First-principles data

Ba (Im-3m) by DFT-PBE -> cell volume V 127.8 Å³, number of atoms in the cell 2
Al₂InGaTe₃Se (Immm) by WC -> unit cell volume 401.7 Å³, number of formula units Z 2
Hf₄GaSe₈ (F4̄3m) by DFT-PBEsol -> volume of the conventional unit cell 1211 Å³, number of formula units Z 4
VRu₂Ga (P4₂/mmc) by DFT-r2SCAN -> unit cell volume (Z = 4) 214.4 Å³